Simulation summary

Calculations on Hf$_{2}$Zr$_{5}$B$_{4}$N$_{4}$ (P3m1) with r²SCAN yield a magnetization M of 0.0 Bohr magnetons per atom.
Calculations on TiPd$_{4}$ (I4/m) (on the lattice of CrPd4) with r²SCAN yield an average nearest-neighbor distance of 2.742 angstrom and a ⟨d⟩ from the Ti site to its 12 NNs of 2.754 angstrom.
With r²SCAN, we obtain for Pd$_{4}$AgGa (Cmmm) a CIELAB lightness L* of 81, a CIELAB a* of 2, a CIELAB b* (+ yellow, − blue) of 6 and a CIELAB chroma of 7.
Calculations on a film of strontium on AlGaN$_{2}$(0001) with r2SCAN with HSE06 band edges (remark: this method failed its lab check) yield a Schottky barrier height for electrons of 0.70 eV and a Schottky barrier height for holes of 3.48 eV.
Calculations on Ta$_{4}$Nb (I4/m) with r²SCAN yield a volume-specific absorption cross-section σ$_{abs}$/V of a small sphere in H₂O (400–700 nm) of 18 μm²/μm³ and a volume-specific absorption cross-section σ$_{abs}$/V of a small sphere in H₂O (700–1350 nm) of 3.8 μm²/μm³.
Calculations on SrRh6Sn3As (P-6m2) with r²SCAN yield a closest Rh–As contact distance of 2.48 angstrom, a closest Rh–Sn contact distance of 2.64 angstrom and a closest Sr–Sn contact distance of 3.24 angstrom.
With PBEsol+SOC, we obtain for Rb$_{2}$VF$_{4}$ (I4/mmm) a magnetization M of 0.0 Bohr magnetons per atom.
Calculations on the (100) surface of EuHBr (P4/nmm) (8.1 Å film) with PBEsol yield a surface electron affinity of 2.0 eV.
Calculations on Nb$_{2}$O$_{3}$F$_{3}$ (I2$_{1}$3) with r²SCAN yield a current spin polarization P (majority minus minority) of 100 %, a smallest unscreened plasma frequency for any polarisation direction of 2.24 eV, a plasma frequency maximized over polarization directions of 2.24 eV, a resistivity–mean free path product of 40.1 10⁻¹⁶ Ω m², a resistivity–mean free path product along the most favorable axis of 40.1 10⁻¹⁶ Ω m² and a product of bulk resistivity and mean free path along the least favourable axis of 40.1 10⁻¹⁶ Ω m².
With r²SCAN, we obtain for Cr2CoIr5 (Amm2) an elastic constant C$_{11}$ of 491 GPa, an elastic constant C$_{12}$ of 100 GPa, an elastic constant C$_{13}$ of 138 GPa, an elastic constant C$_{22}$ of 493 GPa, an elastic constant C$_{23}$ of 138 GPa and an elastic constant C$_{33}$ of 489 GPa.
With r²SCAN, we obtain for Ba5In4 (C2/m) an average Bader charge of Ba of 1.04 e and an average Bader charge of In of -1.29 e.
Calculations on Cu$_{3}$As (tricopper arsenide) (C2/m) (no spin) with r2SCAN+rVV10 yield a density ρ of 7.89 g/cc, an E$_{coh}$ of 3.83 eV per atom and a D(E$_{F}$) of 0.227 per eV per atom. In the lab, Cu3As (cubic, I-43d) shows a density of 8 g/cm³.
Calculations on P on the Si site (P$_{\mathrm{Si}}$) in Ag$_{2}$CdSiTe$_{4}$ (I$\bar{4}$2m) (in the growth that favours it most) with r2SCAN+rVV10 with HSE06 band edges yield an energy of formation for net charge +1 with the electron chemical potential at the VBM of 0.80 eV, an energy of formation for net charge 0 with the electron chemical potential at the VBM of 1.33 eV and an energy of formation for net charge -1 with the electron chemical potential at the VBM of 2.26 eV.
Calculations on TaW (Fd$\bar{3}$m) with PBEsol+SOC yield an unscreened plasma frequency of 7.8 eV, a r.m.s. band velocity at the Fermi level of 0.70 ×10⁶ m/s, a D(E$_{F}$) including both spins of 0.80 per eV per atom, a λ of 0.36, a transport electron-phonon coupling constant of 0.37 and a phonon energy ħω where cumulative λ$_{tr}$(ω) reaches λ$_{tr}$/2 of 19 meV.
Calculations on CuAgCdSnSe$_{4}$ (I$\bar{4}$) with r²SCAN yield a density ρ of 5.692 g/cc, an average nearest-neighbor distance of 2.492 angstrom, a lattice constant a of 5.984 angstrom, a unit-cell edge length c of 11.71 angstrom and a ⟨d⟩ from the Cd site to its 4 NNs of 2.677 angstrom.
Calculations on Hg$_{3}$ZrS$_{2}$F$_{6}$ (P$\bar{3}$m1) with r²SCAN yield a conduction-band effective mass of 0.77 mₑ.
With r²SCAN, we obtain for Ir$_{3}$Sn$_{5}$ (P2$_{1}$/c) a modulus of rigidity (G) of 62 GPa and a Young's modulus (Y) of 158 GPa.
Calculations on V$_{6}$O$_{13}$ (hexavanadium tridecaoxide) (Fmmm) with r2SCAN+U yield a DOS at E$_{F}$ of 0.15 per eV per atom.
With r²SCAN, we obtain for LaYGe (I4/mmm) an optical reflectivity R at 450 nm of 41 %, an optical reflectivity R at 550 nm of 47 %, an optical reflectivity R at 633 nm of 51 % and an optical reflectivity R at 650 nm of 51 %.
Calculations on AgPd(SO$_{4}$)$_{2}$ (P$\bar{1}$) with r²SCAN yield a hole effective mass at 26° from [01$\bar{1}$] of 1.6 mₑ, a hole effective mass at 5° from [111] of 3.1 mₑ and an effective mass of holes at 24° to the bc-plane normal of 5.0 mₑ.
With HSE06, we obtain for InGa$_{4}$AlNP$_{5}$ (Cm) a calculated minimum direct band gap of 0.931 eV.
Calculations on MnC₆O₂N₆H₈ (C2/m) with r2SCAN+rVV10 yield an energy above the convex hull of 295 meV/atom, an E$_{coh}$ of 4.66 eV per atom and a density ρ of 1.66 g/cc.
Calculations on cubic barium stannate (110) with a rhombohedral barium titanate (11$\bar{2}$0) overlayer with r2SCAN+rVV10 with HSE06 band edges yield a band offset VBM(BaTiO$_{3}$) − VBM(BaSnO$_{3}$) of 0.188 eV and a band offset CBM(BaTiO$_{3}$) − CBM(BaSnO$_{3}$) of 1.27 eV.
With r2SCAN+U, we obtain for V$_{2}$(PO$_{4}$)(P$_{2}$O$_{7}$) (P$\bar{1}$) an elastic constant C$_{45}$ of -8.2 GPa, an elastic constant C$_{46}$ of -0.3 GPa and an elastic constant C$_{56}$ of -3.2 GPa.
Calculations on MnNi$_{5}$P (P4/mmm) with r²SCAN yield a volume scaling exponent of the magnetic moment of 0.77 and a bulk modulus of 192 GPa.
With r²SCAN, we obtain for kagome iron germanide (+3% biaxial strain in the (10-10) plane) a frequency of the lowest Γ-point optical mode (negative values denote imaginary frequencies) of 111.0 cm^-1.
With PET-OMat-S (machine-learned potential), we obtain for SrAl$_{2}$S$_{4}$ (strontium thioaluminate) (I422) (+1.6% biaxial strain in the (110) plane, other dimensions held) a frequency of the lowest Γ-point optical mode (negative values denote imaginary frequencies) of 49.79 cm^-1.
Calculations on a rhombohedral Bi$_{3}$Se$_{4}$(0001)/orthorhombic germanium monosulfide (100) junction with r2SCAN+rVV10 (remark: this method failed a lab check: work of separation) yield a W$_{sep}$ of 0.29 J/m².
With r²SCAN, we obtain for the (10-10) surface of Zr5CoSb3 (P63/mcm) (ending in Sb over Zr) a mean in-plane tensile surface stress of 2.4 N/m.
With r²SCAN, we obtain for La$_{2}$CoGeN (P2$_{1}$/m) (remark: metallic, and in good metals electrons carry most of the heat) a Pugh's ratio B/G of 2.18, a compressional wave velocity of 4.37 km/s, a transverse acoustic velocity of 2.33 km/s, an average elastic wave velocity v$_{m}$ of 2.60 km/s, a Debye temperature θ$_{D}$ of 281 K and a minimum lattice thermal conductivity of 0.66 W m⁻¹ K⁻¹.
Calculations on Nb$_{5}$Ga$_{3}$ (I4/mcm) with r²SCAN yield a Nb c-axis RMS displacement at 298 K of 0.069 angstrom, a square root of the mean-square displacement (MSD) of Nb along an axis normal to c at 298 K of 0.063 angstrom, a Ga c-axis RMS displacement at 298 K of 0.076 angstrom and a square root of the mean-square displacement (MSD) of Ga along an axis normal to c at 298 K of 0.068 angstrom.
With r²SCAN, we obtain for NiIrGa (P3m1) a compression modulus of 232 GPa.